Calculated properties

r²SCAN run on Cs3Ca2PuO6 (C2/m) finished: unit cell volume (24 atoms) = 446.6 Å³
r²SCAN+rVV10 run on Zr2Pt3Se10 (C2/m) finished: unit cell volume (Z = 2) = 702.0 Å³
GGA-PBE run on BaSm2ZnO5 (Pnma) finished: unit cell volume = 538.2 Å³, number of atoms in the cell = 36
PET-OMat-S (machine-learned potential) run on ZrSi4C5 (R3m) finished: unit-cell volume (hexagonal axes, 30 atoms) = 349.3 Å³
r²SCAN run on Hf8NiGe3 (P422) finished: unit cell volume = 225.8 Å³, number of formula units Z = 1
r²SCAN+SOC run on Cu7Ga (Fm-3m) finished: unit cell volume (Z = 4) = 377.5 Å³
r²SCAN+rVV10 run on CaSnSe2F (P4/nmm) finished: cell volume V (10 atoms) = 222.2 Å³, volume per atom = 22.22 Å³
r²SCAN run on LiSrCo4Si4 (P4/mmm) finished: unit cell volume = 151.0 Å³, number of formula units Z = 1
r²SCAN+rVV10 run on Ba4CdPb6 (P-6m2) finished: conventional cell volume = 417.6 Å³, number of atoms in the cell = 11, volume per atom = 37.96 Å³
r²SCAN run on Ti3VAl2C2 (P3m1) finished: unit cell volume = 106.4 Å³, number of atoms in the cell = 8
r²SCAN run on LaB8 (P6/mmm) finished: unit cell volume (9 atoms) = 138.6 Å³, volume per atom = 15.40 Å³
rVV10 run on SnCdSeTe (P63mc) finished: unit-cell volume (Z = 2) = 276.2 Å³
PET-OMat-S (machine-learned potential) run on WMoC (Pna21) finished: cell volume V = 150.9 Å³, number of atoms in the cell = 12
r²SCAN run on Ca2IrGaO6 (C2/m) finished: unit cell volume = 227.3 Å³, number of atoms in the cell = 20, volume per atom = 11.36 Å³
r²SCAN run on Na3Cr2H9 (P-3m1) finished: conventional cell volume (Z = 1) = 146.3 Å³
r²SCAN run on TiNiRhAl (F-43m) finished: cell volume = 213.9 Å³, number of atoms in the cell = 16, volume per atom = 13.37 Å³
GGA-PBEsol run on TaMo4N5 (Amm2) finished: volume of the unit cell (20 atoms) = 200.9 Å³
r²SCAN run on Zr3PtCu2Al3 (P-62m) finished: volume of the conventional unit cell (Z = 1) = 152.4 Å³
r²SCAN run on HfZrTi2O8 (I-4m2) finished: unit-cell volume = 293.4 Å³, number of atoms in the cell = 24, volume per atom = 12.22 Å³
r²SCAN run on AgMgInSe3 (Cm) finished: cell volume V = 329.4 Å³, number of formula units Z = 2
revPBE+D3 run on BaCuB2O5 (C2) finished: unit cell volume (18 atoms) = 239.2 Å³
PET-OMat-S (machine-learned potential) run on MnCrCo2Ge2 (C2/m) finished: volume of the unit cell (Z = 2) = 148.1 Å³
PBE+D3 run on K2ReH9 (P-62m) finished: cell volume V (36 atoms) = 418.3 Å³
PET-OMat-S+D3(BJ) (machine-learned potential) run on t-BaSnF4 finished: unit cell volume = 209.5 Å³, number of atoms in the cell = 12, volume per atom = 17.46 Å³
HSE run on Sr2Ni3 (Immm) finished: cell volume V (10 atoms) = 205.9 Å³, volume per atom = 20.59 Å³
rVV10 run on HfNAt (Pmmn) finished: conventional cell volume (Z = 2) = 152.4 Å³
r²SCAN+rVV10 run on Li4Sr4Sb3As (Pmn21) finished: unit-cell volume = 627.4 Å³, number of formula units Z = 2, volume per atom = 26.14 Å³
GGA-PBEsol run on RbCdIrIBr3Cl2 (P1) finished: unit cell volume (9 atoms) = 297.3 Å³
r²SCAN+rVV10 run on Cs7Rb2Te10 (P2/m) finished: unit cell volume = 836.4 Å³, number of atoms in the cell = 19
r²SCAN run on LaY2Ni9 (R-3m) finished: unit cell volume (hexagonal axes, Z = 3) = 520.2 Å³, volume per atom = 14.45 Å³
HSE run on HgZn2SeTe2 (C222) finished: conventional cell volume = 312.2 Å³, number of formula units Z = 2, volume per atom = 26.01 Å³
r²SCAN+rVV10 run on LiBaCl3 (R-3c) finished: unit cell volume (hexagonal axes) = 694.2 Å³, number of formula units Z = 6